## Pb2ZnS3 (lead zinc sulfide) (#139)
r2SCAN results
cell volume: 292.4 Å³
number of formula units Z: 2
volume per atom: 24.37 Å³

## Rb2LiCmCl6 (#225)
r²SCAN+rVV10 results
cell volume: 1113 Å³
number of atoms in the cell: 40